crystal, symmetry, system, method, result
γ-gallium monoselenide, "R3m, #160", hole-type charge carriers, r2SCAN+SOC, "S (900 K, doping 1e+18 cm⁻³) 579 μV K⁻¹; S (900 K, doping 1e+19 cm⁻³) 382 μV K⁻¹; S (900 K, doping 1e+20 cm⁻³) 194 μV K⁻¹; S (900 K, doping 1e+21 cm⁻³) 60 μV K⁻¹"
"film of Au (111) (Fm3̄m) on SiSe₂ (100) (Ibam), lattice match 2", -, -, r2SCAN+rVV10, minimum distance across the interface d_min 2.96 Å; potential step due to the interface dipole 0.893 eV